Formula	Space group	Case	Method	Result
RbPdPbBi	R3m	-	r2SCAN+rVV10	nearest neighbours (Pd–Bi) 2.79 Å; nearest neighbours (Pd–Pb) 2.90 Å; nearest neighbours (Rb–Bi) 3.68 Å
CaYPTe	No. 160	-	GGA-PBEsol	bulk modulus 60 GPa
Rh-Ir-Pt compound Rh₁₂Ir₃Pt	No. 123	-	r2SCAN meta-GGA	width of hyperbolic range 0.00 eV; mean interband ε2 from 800 to 2500 nm 65
CuNiO2	C2/m	(11-2) surface, ending in O over CuNi	r2SCAN+U	outer atoms move out from slab middle (O) -0.02 Å
ordered W₀.₅Mo₀.₅O₃	No. 160	+2% uniaxial strain along [0001], other dimensions held	ωB97X	computed band gap 8.82 eV
GaAl2As3	Cc	Al on Ga's site, in the growth that favours it most	r2SCAN with HSE06 band edges	formation energy with Fermi level in mid gap 0.00 eV
rhodium gold silicide Rh₂AuSi₄	No. 166	-	r2SCAN meta-GGA	nearest neighbours (Rh–Si) 2.41 Å; nearest neighbours (Rh–Au) 2.67 Å
HgAl2S4	I-4	electrons	HSE06 + SOC	highest power factor over relaxation time (with a coefficient of at least 100 microvolt per K, 600 K) 6.0 ×10¹⁰ W/(m K² s); highest power factor over relaxation time (with a coefficient of at least 100 microvolt per K, 900 K) 12 ×10¹⁰ W/(m K² s)
Ti-Pt-Zn compound Ti₄Pt₅Zn	No. 123	-	r2SCAN meta-GGA	volume 15.1 Å³ per atom
Ca7LaCo8N8	P-4m2	-	r2SCAN meta-GGA	energy of formation -0.72 eV per atom
Sc-Fe-Sn compound ScFe₆Sn₆	No. 191	-	r2SCAN meta-GGA	density 8.16 g/cm³; energy above competing phases 51 meV/atom; cohesive energy 4.03 eV/atom; states at Fermi level 0.45 per eV per atom
BiCoO(PO₄)	No. 14	at 300 K	r2SCAN+U	cubic forces at classical thermal displacements percent of harmonic 13; four phonon percent of heat carrying phonons scattering 9; tunnelling percent of conductivity 17